| Compound | Symmetry | Theory | Result |
|---|---|---|---|
| LiScTeSe | P3m1 | r2SCAN+rVV10 | cell volume (4 atoms) 100.9 Å³ |
| MgLu2SiO6 | R-3 | r2SCAN+rVV10 | cell volume (hexagonal axes) 299.7 Å³; number of atoms in the cell 30; volume per atom 9.991 Å³ |
| Cs2NaCl3 | P-3m1 | LAK | cell volume 204.9 Å³; number of formula units Z 1; volume per atom 34.15 Å³ |
| KCdCl2Br | P4/mmm | AM05 | cell volume (5 atoms) 148.7 Å³; volume per atom 29.74 Å³ |
| Co3BO6 | P21 | r2SCAN+U | cell volume (20 atoms) 172.6 Å³; volume per atom 8.630 Å³ |
| BaPt | P63/mmc | SCAN | cell volume (Z = 2) 121.1 Å³; volume per atom 30.28 Å³ |
| C8H7FO2 | P21/c | r2SCAN+rVV10 | cell volume (72 atoms) 666.7 Å³; volume per atom 9.260 Å³ |
| Fe7Al4Ge6 | Im-3m | DFT (r2SCAN) | cell volume (34 atoms) 456.3 Å³ |